{"formula": "Al4N3P", "sg": "Cm", "xc": "HSE06 hybrid DFT", "unit cell volume (Z = 2) [Å³]": 200.7}
{"formula": "AgAuPd2Si4Sr2", "sg": "C222", "xc": "HSE06 hybrid DFT", "unit-cell volume [Å³]": 384.0, "number of atoms in the cell": 20}
{"formula": "CeLa2O5", "sg": "R-3m", "xc": "r2SCAN meta-GGA", "volume of the unit cell (hexagonal axes) [Å³]": 734.4, "number of formula units Z": 6}
{"formula": "AlN7Sc6", "sg": "R-3", "xc": "PET-OMat-S (machine-learned potential)", "cell volume V (hexagonal axes, 42 atoms) [Å³]": 468.2}
{"formula": "SrSnZr2O6", "sg": "R3", "xc": "MACE-MPA-0 (machine-learned potential)", "volume of the conventional unit cell (hexagonal axes) [Å³]": 485.5, "number of formula units Z": 3, "volume per atom [Å³]": 16.18}
{"formula": "Cl5Cs2NbSe", "sg": "I4mm", "xc": "PET-OMAD-S+D3(BJ) (machine-learned potential)", "unit-cell volume [Å³]": 497.2, "number of atoms in the cell": 18, "volume per atom [Å³]": 27.62}
{"formula": "Si7Sn3", "sg": "I-4m2", "xc": "MACE-MPA-0 (machine-learned potential)", "volume of the unit cell [Å³]": 483.8, "number of formula units Z": 2}
{"formula": "Ag2In", "sg": "P63/mmc", "xc": "PET-OMat-S (machine-learned potential)", "volume of the unit cell [Å³]": 118.9, "number of atoms in the cell": 6, "volume per atom [Å³]": 19.82}
{"formula": "GaRh3Sb", "sg": "P3m1", "xc": "r2SCAN meta-GGA", "unit cell volume [Å³]": 82.20, "number of formula units Z": 1}
{"formula": "IrSiSr", "sg": "P2_13", "xc": "r2SCAN meta-GGA", "volume of the unit cell [Å³]": 272.0, "number of atoms in the cell": 12}
{"formula": "MoS4Se2W2", "sg": "Cm", "xc": "PET-OMat-S+D3(BJ) (machine-learned potential)", "unit cell volume [Å³]": 329.8, "number of formula units Z": 2}
{"formula": "Mg3Nb2O8", "sg": "R-3m", "xc": "r2SCAN+D3(BJ)", "unit cell volume (hexagonal axes, 39 atoms) [Å³]": 460.5, "volume per atom [Å³]": 11.81}